crystal	symmetry	system	functional	remark	result
orthorhombic OsRhPtNi	Pmmm	+3.6% biaxial (010) strain at constant perpendicular cell length	DFT-PBEsol	-	mean density of states in a window of roughly ±0.2 eV centred on E_F 1.651 states/eV per atom; mean Fermi velocity ⟨v_F⟩ 2.730 10⁵ m/s; energy difference ΔE with respect to the unstrained lattice 66.27 meV/atom; average in-plane normal stress (+ tensile, − compressive) 20.16 GPa
(010) orthorhombic Fe₃Al₂ surface	Fdd2	6.1 Å thick	DFT-HSE06	doubtful: the cells may differ in a second way, such as a distortion that only some of them made, so their differences needn't come from the stated change	mean density of states in a window of roughly ±0.2 eV centred on E_F 0.322 states/eV per atom; spin polarization near the Fermi level -15.58 %; largest local spin magnetic moment μ_spin 2.966 μ_B